Computed values

r2SCAN+U run on FrEu2Cr2F11 (space group I4/mmm, no. 139) finished: computed band gap = 0.00 eV
r²SCAN run on Zr6Zn23Si (space group Fm-3m, no. 225) finished: permittivity at 633 nm (ε1) = 4.6, permittivity at 633 nm (ε2) = 24
r2SCAN with HSE06 band edges run on BaSc2Si3O10 (space group P2_1/m, no. 11), substitutional Zr on the Sc site finished: transition level above valence band (+1/0) = 5.43 eV, transition level below conduction band (+1/0) = 1.40 eV, transition level above valence band (0/-1) = 6.18 eV, transition level below conduction band (0/-1) = 0.65 eV
r²SCAN run on Ta2FeAl3 (space group P6_3/mmc, no. 194) finished: volume = 14.8 Å³ per atom
GGA-PBEsol run on FeCoSi (space group Pnma), (010) surface, 7.4 Å film finished: net magnetic moment = 1.01 μB per atom
r2SCAN+U+rVV10 run on K3AgMn2Br9 (space group P-3m1, no. 164) finished: resistivity times mean free path along worst axis = 96.1 ×10⁻¹⁶ Ω m², spin polarisation of current = 100 %
r²SCAN run on W2Rh4Pt3 (space group C2/m, no. 12) finished: colour CIELAB (L*) = 85, colour CIELAB (a*) = 1, colour CIELAB (b*) = 1, colour CIELAB (C*) = 1
r²SCAN run on Cd3Hg3SeTe5 (space group Pmm2, no. 25) finished: lowest optical phonon at the zone centre (negative if imaginary) = 13.63 cm⁻¹, mean lattice thermal conductivity at 300 K = 0.779 W/(m K), mean lattice thermal conductivity at 300 K with a single isotope of each element = 0.781 W/(m K)
r²SCAN run on TlYbS2 (space group R-3m, no. 166) finished: energy above hull = 8 meV/atom, cohesive energy = 4.01 eV/atom, density = 7.24 g/cm³, formation energy with spin-orbit coupling = -1.494 eV/atom
r²SCAN run on VCrRhIr (space group Pmmm, no. 47) finished: states at the Fermi level = 0.64 per eV per atom
r2SCAN+rVV10 run on Ca2Ge (100) with a MgO (100) overlayer finished: work of separation = 0.507 J/m², shortest distance across = 2.37 Å, interface dipole = -0.545 eV
r2SCAN+U run on Ba3NiTa2O9 (barium nickel tantalate) (space group P-3m1, no. 164) finished: highest phonon frequency = 823 cm-1, highest longitudinal phonon frequency at gamma = 814 cm-1, mean phonon frequency = 305 cm-1, Debye temperature of the mean phonon frequency = 586 K, widest phonon gap = 51 cm-1, zero point energy = 56.8 meV/atom
r²SCAN run on VCo6Ga (space group P4/mmm, no. 123) finished: interband ε2 (3 eV) = 19, interband ε2 (5 eV) = 6.2
r2SCAN+rVV10 run on F-43m CdS(110) on F-43m CuI(110) finished: work of separation = 0.85 J/m², shortest distance across = 2.22 Å, interface dipole = 0.09 eV
r²SCAN run on RbNb(AsO4)2 (space group C2/m, no. 12) finished: bulk over shear modulus = 1.63, longitudinal sound speed = 3.74 km/s, transverse sound speed = 2.17 km/s, mean sound speed = 2.41 km/s, Debye temperature = 280 K, minimum lattice thermal conductivity = 0.68 W/(m K)
HSE run on CuAu-ordered GaAlAs2 (space group P-4m2), temperature: 300 finished: lattice thermal conductivity in its best direction at 300 K by the Boltzmann equation in HSE06 = 45.63 W/(m K), mean lattice thermal conductivity with one isotope of each element at 300 K by the Boltzmann equation in HSE06 = 44.30 W/(m K), share of the heat-carrying phonons' scattering that is by four-phonon collisions at 300 K by the Boltzmann equation in HSE06 = 10.1 %, free path beyond which half of the heat is carried at 300 K by the Boltzmann equation in HSE06 = 265.8 nm, lattice thermal conductivity along a at 300 K by the Boltzmann equation in HSE06 = 45.63 W/(m K), lattice thermal conductivity along b at 300 K by the Boltzmann equation in HSE06 = 45.63 W/(m K) [experimental value: Al0.5Ga0.5As (alloy, F-43m): thermal conductivity 11 W/(m K) (alloy)]